First-principles data

Calculations on PdMoHf2 [Fm-3m, No. 225] with PET-OMAD-S (machine-learned potential) yield a unit cell volume (Z = 4) of 279.9 Å³.
Calculations on LaPtGe2 [Cmcm] with PET-MAD-S 1.6 (machine-learned potential) yield a volume of the unit cell (16 atoms) of 338.8 Å³.
With PBEsol, we obtain for Hg8Mg [I4/mmm, No. 139] a cell volume (Z = 2) of 406.9 Å³ and a volume per atom of 22.61 Å³.
Calculations on Al3PdRu2 [Cmmm, No. 65] with PBEsol yield a cell volume of 160.2 Å³ and a number of formula units Z of 2.
With r2SCAN, we obtain for SnCr2CuO6 [R3, No. 146] a unit-cell volume (hexagonal axes) of 313.3 Å³, a number of atoms in the cell of 30 and a volume per atom of 10.44 Å³.
With r2SCAN, we obtain for InZnYb [P6_3/mmc, No. 194] a unit cell volume (Z = 2) of 135.8 Å³ and a volume per atom of 22.64 Å³.
With r²SCAN+U, we obtain for FeAgRb2F6 [Fm-3m, No. 225] a unit-cell volume (40 atoms) of 650.8 Å³ and a volume per atom of 16.27 Å³.
Calculations on Hf2SnBaO6 [P4/mmm, No. 123] with MACE-MPA-0 (machine-learned potential) yield a unit cell volume of 145.7 Å³, a number of atoms in the cell of 10 and a volume per atom of 14.57 Å³.
Calculations on Cu4ScY3 [Im-3m, No. 229] with r2SCAN yield a unit cell volume (Z = 2) of 317.2 Å³.
Calculations on GaIn2P2As [Imm2, No. 44] with WC yield a conventional cell volume (Z = 2) of 298.2 Å³ and a volume per atom of 24.85 Å³.
Calculations on Cr2NiS4 [C2/m, No. 12] with r2SCAN yield a cell volume V (Z = 2) of 226.0 Å³.
Calculations on Sc6GeS3 [P2_1/m, No. 11] with r2SCAN yield a cell volume of 396.6 Å³, a number of atoms in the cell of 20 and a volume per atom of 19.83 Å³.